formula  symmetry  case  theory  remark  result  measured
zinc-blende aluminum arsenide  -  pressurized to 0.5 GPa  WC  -  mh* (harmonic average over directions) 0.232 m₀  -
wurtzite CdS  P63mc  at 4.5 GPa  PBE+D3  -  mh* (harmonic average over directions) 0.360 m₀  CdS (wurtzite, P63mc) at ambient pressure: hole mass 0.8 m_e
calcite calcium carbonate  R-3c, #167  uniaxial ε_[0001] = +3%, ε⊥ = 0  LDA  -  mh* (harmonic average over directions) 2.357 m₀  -
antifluorite disodium oxide  -  -1% axial strain in the [001] direction  optB88-vdW  doubtful  mh* (harmonic average over directions) 1.401 m₀  -
monoclinic GeSi5  P2/m, #10  -  LDA  -  mh* (harmonic average over directions) 0.199 m₀  -
trigonal SrGaSiH  P3m1, #156  -  r²SCAN+D3(BJ)  -  mh* (harmonic average over directions) 0.815 m₀  -
SnGeO3  R32  -  r²SCAN+rVV10  -  mh* (harmonic average over directions) 0.325 m₀  -
Hf2Se3S  -  sheet, +1.6% uniaxial strain along a shortest lattice vector  revTPSS  -  mh* (harmonic average over directions) 0.199 m₀  -
tetragonal GaAl2BN4  I-42m, #121  (100) biaxial strain, ε∥ = +1.6%, ε⊥ = 0  LDA  -  mh* (harmonic average over directions) 0.602 m₀  -
Sn2Ge2SSe3  Pm  2 + 2 superlattice  LDA  -  mh* (harmonic average over directions) 0.294 m₀  -
LaYLu2O6  R32  -  LAK  -  mh* (harmonic average over directions) 0.893 m₀  -
tetragonal ordered Ca2AlTa0.5Nb0.5O6  I4/mmm, #139  -  r²SCAN+rVV10  doubtful  mh* (harmonic average over directions) 1.308 m₀  -
monoclinic HgSiO3  C2/m, #12  -  PBE  -  mh* (harmonic average over directions) 1.411 m₀  -
ZrPtGe  F-43m  -  SCAN  -  mh* (harmonic average over directions) 0.375 m₀; modulus of rigidity (Hill average) 76.10 GPa; Hill Young's modulus EH 197.8 GPa; c11 249.9 GPa; c12 122.2 GPa  -
scheelite-type NaO4I  I41/a, #88  +3% biaxial strain parallel to (001)  GLLB-SC  doubtful  mh* (harmonic average over directions) 4.225 m₀  -
tetragonal rutile stannic oxide  -  pressurized to 3 GPa  PBE+SOC  -  mh* (harmonic average over directions) 1.400 m₀  -
zinc-blende SnC  F-43m  -  r2SCAN  -  mh* (harmonic average over directions) 0.180 m₀  -
tetragonal Li2CN2 (lithium carbodiimide)  I4/mmm, #139  -  PBEsol  -  mh* (harmonic average over directions) 1.108 m₀; modulus of rigidity (Hill average) 15.33 GPa; Hill Young's modulus EH 41.85 GPa; c11 63.27 GPa; c12 31.57 GPa  -
SnSi5Ge6  Cm  +1% uniaxial strain along [010], other dimensions held  PBEsol  -  mh* (harmonic average over directions) 0.113 m₀; strain-induced change in total energy 0.996 meV/atom; uniaxial stress (+ tensile, − compressive) 1.467 GPa  -
trigonal HfSiC2  P3m1, #156  +0.8% biaxial strain parallel to (0001)  revPBE  -  mh* (harmonic average over directions) 1.411 m₀; strain-induced change in total energy 1.257 meV/atom; avg. in-plane stress (+ = tension) 1.881 GPa  -
rhombohedral RbBiS2  R-3m, #166  -  PBE  doubtful  mh* (harmonic average over directions) 0.840 m₀  -
orthorhombic BaPbZr2O6  Amm2, #38  pressurized to 3 GPa  PBE  -  mh* (harmonic average over directions) 1.635 m₀  -
rock-salt strontium sulphide  Fm-3m, #225  -  r2SCAN  -  mh* (harmonic average over directions) 0.573 m₀  -
tetragonal InBN2  P-4m2, #115  -  PBEsol  -  mh* (harmonic average over directions) 0.294 m₀; modulus of rigidity (Hill average) 114.5 GPa; Hill Young's modulus EH 292.6 GPa; c11 400.0 GPa; c12 73.29 GPa  -